{"formula": "Ba2Sr2SbBr5", "sg": "No. 71", "xc": "DFT-PBEsol", "remark": "doubtful: two programs disagree under PBEsol", "cell volume per atom [Å³ per atom]": 37.3}
{"formula": "Rb2LiTlCl6", "sg": "Fm-3m", "xc": "r²SCAN+D4", "softest optical mode frequency at q = 0 (negative if unstable) [cm^-1]": -37.56, "average high-frequency dielectric constant": 3.099, "long-wavelength index of refraction (isotropic average)": 1.760, "refractive index difference ne − no": 0.000}
{"formula": "cubic YSb(100) grown on fcc Cu(100), fit 4", "xc": "r²SCAN+rVV10", "work of separation [J m-2]": 1.84, "minimum atom–atom distance between film and substrate [Å]": 2.57, "contact potential difference Φ(YSb) − Φ(Cu) [eV]": -0.529}
{"formula": "Mn2NiSi", "sg": "P4/mmm", "xc": "PET-OMat-S (machine-learned potential)", "softest optical mode frequency at q = 0 (negative if unstable) [cm^-1]": 182.7}
{"formula": "CuZnS2O8", "sg": "No. 12", "case": "+2.25% biaxial strain parallel to (001)", "xc": "DFT (r2SCAN)", "largest atomic spin magnetic moment [μ_B]": 0.737, "energy relative to the unstrained structure [meV/atom]": 6.005, "mean in-plane stress (negative in compression) [GPa]": 3.771}
{"formula": "Os4Al13", "sg": "C2/m", "xc": "DFT (r2SCAN)", "Os-5d N(EF) per eV per Os atom": 0.39, "Al-3p N(EF) per eV per Al atom": 0.18}
{"formula": "GaAl2CrS6", "sg": "No. 15", "xc": "DFT (r2SCAN)", "Curie–Weiss θ [K]": 30}
{"formula": "Ti5B6", "sg": "Cmmm", "case": "(021) surface, ending in Ti over Ti, Ti and B and, on the other side, ending in Ti over Ti and B", "xc": "DFT (r2SCAN)", "average surface formation energy [J m-2]": 3.83, "tensile surface stress averaged over both faces and all in-plane directions [N/m]": 1.4}
{"formula": "Fe2SnCl6", "sg": "No. 12", "xc": "r²SCAN+U", "unsigned on-site spin magnetic moment (Fe, w/ SOC) [μ_B]": 3.61}
{"formula": "MgCu5In7", "sg": "No. 44", "xc": "DFT (r2SCAN)", "cell volume per atom [Å³ per atom]": 18.7}
{"formula": "gallium oxychloride", "sg": "No. 59", "xc": "r²SCAN+rVV10", "number of electrons in occupied 4s states per Ga atom": 0.6, "VBM-referenced center of mass of the occupied Ga 4s partial DOS [eV]": -5.49, "number of electrons in occupied 4p states per Ga atom": 0.8, "VBM-referenced center of mass of the occupied Ga 4p partial DOS [eV]": -2.98, "number of electrons in occupied 2p states per O atom": 4.9, "VBM-referenced center of mass of the occupied O 2p partial DOS [eV]": -2.25}
{"formula": "ordered In0.75Al0.25N", "sg": "No. 8", "xc": "DFT (r2SCAN)", "Frohlich constant for electrons": 0.278, "electron polaron binding energy [meV]": 21, "electron polaron mass [mₑ]": 0.12, "hole Fröhlich coupling constant": 0.870, "polaron binding energy for holes [meV]": 68, "effective longitudinal optical phonon frequency [meV]": 77}
{"formula": "Ca10Sn6F", "sg": "I-42m", "xc": "DFT (r2SCAN)", "single-crystal elastic constant C11 [GPa]": 79.5, "single-crystal elastic constant C12 [GPa]": 20.0, "single-crystal elastic constant C13 [GPa]": 25.8, "single-crystal elastic constant C33 [GPa]": 49.2, "single-crystal elastic constant C44 [GPa]": 24.4, "single-crystal elastic constant C66 [GPa]": 36.1}
{"formula": "Sr2YMnS5", "sg": "Cmc21", "xc": "DFT (r2SCAN)", "B0 [GPa]": 48}
{"formula": "film of β-WP2(111) on orthorhombic Te2SO7(110)", "xc": "r²SCAN+rVV10 with HSE06 band edges", "remark": "this method failed a lab check: a barrier's change between two metals on one substrate", "Schottky barrier height for electrons [eV]": 2.32, "Schottky barrier height for holes [eV]": 2.51}
{"formula": "BaYAgO3", "sg": "No. 11", "xc": "DFT (r2SCAN)", "rms atomic displacement of silver per Cartesian direction at 298 K [Å]": 0.121, "rms atomic displacement of barium per Cartesian direction at 298 K [Å]": 0.118, "rms atomic displacement of yttrium per Cartesian direction at 298 K [Å]": 0.085, "rms atomic displacement of oxygen per Cartesian direction at 298 K [Å]": 0.101}
{"formula": "Cu2ZnBr4", "sg": "No. 111", "xc": "AM05", "softest optical mode frequency at q = 0 (negative if unstable) [cm^-1]": 46.79}
{"formula": "tantalum pentoxide", "sg": "No. 65", "xc": "hybrid DFT (HSE06)", "softest optical mode frequency at q = 0 (negative if unstable) [cm^-1]": -40.50}
{"formula": "Sr2IrNbO6", "sg": "C2/m", "xc": "DFT (r2SCAN)", "principal EFG component Vzz at the Sr site [×10²¹ V/m²]": -2.44, "asymmetry parameter η of the Sr EFG tensor": 0.57, "Sr quadrupolar coupling constant CQ (absolute value) [MHz]": 18.0, "position of the highest-frequency peak in the strontium NQR spectrum [MHz]": 2.91, "principal EFG component Vzz at the Nb site [×10²¹ V/m²]": 0.68, "asymmetry parameter η of the Nb EFG tensor": 0.17}
{"formula": "CaScSe2", "case": "(100) film, about 8 Å thick ({110} on the underlying cubic axes)", "xc": "DFT (r2SCAN)", "work function [eV]": 2.70}
{"formula": "La2NiAlO6", "sg": "No. 12", "xc": "hybrid DFT (HSE06)", "largest sphere-integrated Ni moment magnitude [μ_B]": 0.91}
{"formula": "ZrTi2PtSi4", "sg": "No. 6", "case": "+1.6% (001) biaxial strain, out-of-plane dimension fixed", "xc": "optPBE-vdW", "N(E) within ~0.2 eV of EF [states/eV per atom]": 0.541}
{"formula": "Cmcm ZrSi2(010) on Fm-3m Pb(100)", "xc": "r²SCAN+rVV10", "work of separation [J m-2]": 1.96, "minimum atom–atom distance between film and substrate [Å]": 2.87}
{"formula": "monoclinic zirconia", "sg": "No. 14", "case": "Cl_O–Y_Zr complex", "xc": "hybrid DFT (HSE06)", "remark": "the host may rearrange around Cl_O–Y_Zr(+2)", "metastable (3+/2+) CTL above the VBM [eV]": 0.17, "metastable (3+/2+) CTL below the CBM [eV]": 5.03, "metastable (2+/+) CTL above the VBM [eV]": 0.90, "metastable (2+/+) CTL below the CBM [eV]": 4.30}